DFT results

| Formula | Symmetry | Functional | Remark | Result |
|---|---|---|---|---|
| LiNbO3-type magnesium metastannate | - | HSE | - | unit cell volume (hexagonal axes, Z = 6) 332.1 Å³ |
| monoclinic Ba12Lu5Bi9O42 | C2/m, No. 12 | DFT-LDA | - | unit cell volume 2055 Å³; number of formula units Z 2 |
| rhombohedral NaTlO2 | R-3m, No. 166 | r²SCAN | - | unit cell volume (hexagonal axes) 161.2 Å³; number of atoms in the cell 12 |
| rhombohedral LaAgGa2 | R-3m, No. 166 | PET-OMAD-S (machine-learned potential) | - | unit cell volume (hexagonal axes, 12 atoms) 257.7 Å³ |
| tetragonal Hf2ZrNi4As4 | I-42m, No. 121 | r²SCAN | - | unit cell volume 378.9 Å³; number of formula units Z 2; volume per atom 17.22 Å³ |
| monoclinic Cu6Zn2Si | C2/m, No. 12 | r²SCAN | - | unit cell volume (Z = 2) 215.6 Å³ |
| trigonal Sn2MoS2Se4 | P3m1, No. 156 | vdW-DF2 | - | unit cell volume (9 atoms) 237.6 Å³ |
| Co2NiSn3 | Cmmm | r²SCAN | - | unit cell volume 204.5 Å³; number of formula units Z 2 |
| hexagonal DyNi3Be2 | P6/mmm, No. 191 | r²SCAN | - | unit cell volume (6 atoms) 72.48 Å³; volume per atom 12.08 Å³ |
| cubic TaMnRuAl | F-43m, No. 216 | DFT-LDA | - | unit cell volume 214.7 Å³; number of atoms in the cell 16 |
| SrPtIn6 | P-6m2 | r2SCAN+rVV10 | - | unit cell volume (8 atoms) 219.5 Å³; volume per atom 27.44 Å³ |
| orthorhombic Y3NTe3 | Pnma, No. 62 | r2SCAN+rVV10 | - | unit cell volume 766.1 Å³; number of atoms in the cell 28 |
| triclinic Y13Cd2 | P-1, No. 2 | r2SCAN+rVV10 | - | unit cell volume (Z = 1) 465.3 Å³ |
| RuTa2O7 | Cm | r2SCAN+rVV10 | - | unit cell volume 801.6 Å³; number of formula units Z 6; volume per atom 13.36 Å³ |
| Sr2Cu3Ga4Al | P-4m2 | r²SCAN | - | unit cell volume 191.6 Å³; number of atoms in the cell 10 |
| orthorhombic BaBi2O5 | Cmcm, No. 63 | r²SCAN | - | unit cell volume 565.8 Å³; number of atoms in the cell 32 |
| tetragonal CrFe2Ni5 | I4/mmm, No. 139 | GGA-PBEsol | doubtful | unit cell volume (16 atoms) 171.9 Å³ |
| monoclinic Pb6Te2SSe3 | Cm, No. 8 | revTPSS | - | unit cell volume 736.3 Å³; number of atoms in the cell 24 |
| tetragonal PbSnCdSe3 | I4mm, No. 107 | GGA-PBEsol | - | unit cell volume (Z = 2) 311.0 Å³; volume per atom 25.92 Å³ |
| rhombohedral Cd4PbTe5 | R-3m, No. 166 | r²SCAN | - | unit cell volume (hexagonal axes) 879.7 Å³; number of atoms in the cell 30; volume per atom 29.32 Å³ |
| hexagonal LuCo3B2 | P6/mmm, No. 191 | GGA-PBEsol | - | unit cell volume 61.71 Å³; number of formula units Z 1 |
| tetragonal YZrSb | I4/mmm, No. 139 | r2SCAN+rVV10 | - | unit cell volume (12 atoms) 301.1 Å³; volume per atom 25.09 Å³ |
| TiRuNiAl | F-43m | r²SCAN | - | unit cell volume (Z = 4) 211.6 Å³; volume per atom 13.22 Å³ |
| monoclinic V2Si4O13 | C2, No. 5 | r2SCAN+U | - | unit cell volume 599.6 Å³; number of formula units Z 2 |
| orthorhombic TiTaW3 | Fmm2, No. 42 | r²SCAN | - | unit cell volume 327.1 Å³; number of atoms in the cell 20 |
| orthorhombic ordered Cu3Sn0.5Ge0.5 | Pmm2, No. 25 | r²SCAN | - | unit cell volume 105.8 Å³; number of atoms in the cell 8 |
| LaMnRuP2 | I-4m2 | DFT-LDA | - | unit cell volume (10 atoms) 159.0 Å³ |
| cubic TaMoNiAl | F-43m, No. 216 | GGA-PBEsol | - | unit cell volume (16 atoms) 231.3 Å³ |
| rhombohedral Bi3B4Br5 | R3, No. 146 | r2SCAN+rVV10 | - | unit cell volume (hexagonal axes) 2930 Å³; number of formula units Z 9 |
| tetragonal Ta4Nb4Mo | I4/mmm, No. 139 | r²SCAN | - | unit cell volume (18 atoms) 319.0 Å³; volume per atom 17.72 Å³ |
| orthorhombic ordered Hf0.5Ti0.5O2 | P2_12_12, No. 18 | GGA-PBE | - | unit cell volume (12 atoms) 136.5 Å³ |
| orthorhombic Tm2S3 (thulium(III) sulfide) | Pnma, No. 62 | r2SCANh | - | unit cell volume 410.8 Å³; number of atoms in the cell 20; volume per atom 20.54 Å³ |